[r²SCAN] Pd1 Te10 Ti5 [Cm]: cell volume = 921.9 Å³, number of formula units Z = 2, volume per atom = 28.81 Å³